1. Pd₅Pt₄Si₄ (I4/m, tetragonal): r²SCAN density of electronic states at εF 0.23 per eV per atom
2. Re₂O₇ (P2₁2₁2₁, orthorhombic): r2SCAN+rVV10 cohesive energy 5.64 eV/atom [experiment: cohesive energy 5.2299 eV per atom (rhombic, 0 K)]
3. Ba₃W₂O₉ (R-3m, rhombohedral): r²SCAN theoretical Eg 3.16 eV
4. Ti₃MoZn₂ (P4/mmm, tetragonal): r²SCAN lightness (L*) 79, CIE 1976 a* coordinate -3, CIE 1976 b* coordinate 1, metric chroma C*ab 3
5. La2Sn2O7 (P21/c): r2SCAN, harmonic softest optical mode frequency at the Γ point (r2SCAN, negative for an unstable mode) -54 cm-1, ω_max(Γ) (r2SCAN, no LO-TO splitting) 828 cm-1, lowest wavenumber of the cell-doubling phonons calculated with r2SCAN (negative if imaginary) -77 cm-1, phonon ω_min (r2SCAN, negative if imaginary, else 0) -77 cm-1, maximum phonon frequency (r2SCAN) 835 cm-1
6. Sr3Al2MoO9 (P-3m1), at 300 K: r²SCAN lattice thermal conductivity κL in the a direction 8.3 W m-1 K-1, lattice thermal conductivity along the b axis 8.3 W m-1 K-1, c-axis phonon thermal conductivity kph 8.2 W m-1 K-1
7. AlZr₆N₄ (Cmcm, orthorhombic): r2SCAN+rVV10 modulus of rigidity (G) 115 GPa, Young modulus 289 GPa
8. YTa2N4 (Cmcm): r²SCAN Im ε_inter at ħω = 3 eV 6.6, Im ε_inter at ħω = 5 eV 9.0